Calculated properties

When B5P3AsSb in R3m, No. 160 is calculated with DFT-r2SCAN, the unit cell volume (hexagonal axes) is 399.4 Å³ and the number of atoms in the cell is 30.

When vacancy-ordered double perovskite SnCs2I6 is calculated with DFT-r2SCAN, the volume of the unit cell (36 atoms) is 1661 Å³.

When Ge4As7N in R3, No. 146 is calculated with DFT-r2SCAN, the unit cell volume (hexagonal axes, 36 atoms) is 696.0 Å³.

When CdNa2Cl4 in Pbam, No. 55 is calculated with r²SCAN+rVV10, the unit-cell volume (Z = 2) is 321.6 Å³.

When InLaCa2S4 in P2/m, No. 10 is calculated with DFT-r2SCAN, the unit cell volume (8 atoms) is 205.1 Å³ and the volume per atom is 25.64 Å³.

We ran SevenNet-l3i5 (machine-learned potential) on MgScCu2 in Fm-3m and found that its cell volume is 257.0 Å³ and its number of atoms in the cell is 16.

When Al6PN5 in P31m, No. 157 is calculated with PET-OMAD-S (machine-learned potential), the conventional cell volume is 140.9 Å³ and the number of formula units Z is 1.

When BiLiSe2 in P4mm, No. 99 is calculated with DFT-r2SCAN, the volume of the unit cell is 101.5 Å³ and the number of formula units Z is 1.

We ran r²SCAN+U on MoTiBa2O6 in I4/mmm, No. 139 and found that its cell volume V (Z = 2) is 264.0 Å³ and its volume per atom is 13.20 Å³.

When In3AlAs2Bi2 in Fmm2, No. 42 is calculated with PET-OMAD-S (machine-learned potential), the unit cell volume is 999.7 Å³, the number of formula units Z is 4 and the volume per atom is 31.24 Å³.

When SnAcKS4 in P2_1, No. 4 is calculated with DFT-r2SCAN, the conventional cell volume is 423.9 Å³ and the number of formula units Z is 2.

We ran DFT-r2SCAN on NbLaO4 in I4_1/amd, No. 141 and found that its unit cell volume is 396.2 Å³ and its number of atoms in the cell is 24.

We ran DFT (LDA) on ZnP2 in Pna2_1, No. 33 and found that its volume of the conventional unit cell is 227.1 Å³ and its number of formula units Z is 4.

We ran DFT-PBE on TiCdCu2Te4 in I-42m, No. 121 and found that its cell volume is 474.6 Å³ and its number of atoms in the cell is 16.

We ran PET-OMAD-S (machine-learned potential) on CaGa2As2 in R-3m and found that its unit cell volume (hexagonal axes, 15 atoms) is 339.1 Å³.

When chalcopyrite AlCuS2 is calculated with optB88-vdW, the cell volume (16 atoms) is 300.0 Å³.

When HfScN2 in P6_3/mmc, No. 194 is calculated with DFT (LDA), the unit cell volume is 88.56 Å³ and the number of formula units Z is 2.

When PtBaSb in P-6m2, No. 187 is calculated with DFT-r2SCAN, the unit-cell volume (Z = 1) is 89.51 Å³ and the volume per atom is 29.84 Å³.

When WNb2CN2 in Pm, No. 6 is calculated with DFT-HSE06, the volume of the unit cell is 63.63 Å³ and the number of atoms in the cell is 6.

When Ti3S in R-3c is calculated with DFT-PBEsol, the unit-cell volume (hexagonal axes, Z = 6) is 397.7 Å³.

We ran r²SCAN+rVV10 on Sn2ZnCaAs4 in I-4, No. 82 and found that its volume of the unit cell (Z = 2) is 451.8 Å³.

When zinc-blende BP is calculated with DFT-PBE, the conventional cell volume is 95.22 Å³ and the number of atoms in the cell is 8.

We ran r²SCAN+U on MnFeTiSb2P6O24 in P1, No. 1 and found that its conventional cell volume is 444.1 Å³ and its number of atoms in the cell is 35.

When Ga5P2AsSb2 in I-4m2, No. 119 is calculated with DFT-HSE06, the volume of the unit cell is 482.1 Å³, the number of formula units Z is 2 and the volume per atom is 24.11 Å³.

We ran MACE-MPA-0 (machine-learned potential) on rock-salt GaN in Fm-3m and found that its cell volume V (Z = 4) is 77.55 Å³.

When ZnBeS2 in R3m, No. 160 is calculated with DFT-PBEsol, the cell volume V (hexagonal axes, 12 atoms) is 199.9 Å³.

We ran DFT-r2SCAN on rutile-type CaBr2 in P42/mnm and found that its unit cell volume (6 atoms) is 202.7 Å³ and its volume per atom is 33.79 Å³.

We ran PBE+U on KNaMn2F6 in P21/m and found that its unit cell volume (20 atoms) is 287.8 Å³.

When SnRbPS4 in P2_1/m, No. 11 is calculated with r²SCAN+rVV10, the unit cell volume is 357.8 Å³ and the number of atoms in the cell is 14.

When TaLaO4 in I4_1/amd, No. 141 is calculated with DFT-PBEsol, the conventional cell volume (Z = 4) is 390.7 Å³.

We ran EAM (force field) on AlCu2Ag2 in R3m, No. 160 and found that its unit-cell volume (hexagonal axes, Z = 3) is 227.2 Å³ and its volume per atom is 15.15 Å³.

When SrScC4 in C2/m is calculated with PET-OMat-S (machine-learned potential), the conventional cell volume is 175.4 Å³ and the number of formula units Z is 2.